DFT results

crystal; space group; case; theory; remark; frequency of the lowest Γ-point optical mode (negative values denote imaginary frequencies) [cm-1]
gamma-N; -; 1 GPa; CHGNet 0.3.0+D3(BJ) (machine-learned potential); doubtful: it relaxed to a cell whose proportions differ from the given one's by over 8%; 77.21
MgPb2ZnTe4; R3m; on the lattice of MgHg2ZnTe4; DFT-PBEsol; -; -35.30